Calculations on ZnNbF6 (space group P312) with DFT-r2SCAN yield a max. phonon frequency of 660 cm-1, a centroid of the phonon DOS of 268 cm-1, a first-moment Debye temperature of 515 K, a maximum phonon gap of 22 cm-1, a zero-point energy (ZPE) of 49.9 meV atom⁻¹ and a specific heat at constant volume at 298 K of 0.621 J g⁻¹ K⁻¹.
Calculations on MnP-type FeAs with DFT-r2SCAN (remark: may be too low, without LO-TO splitting) yield a max. phonon frequency of 321 cm-1.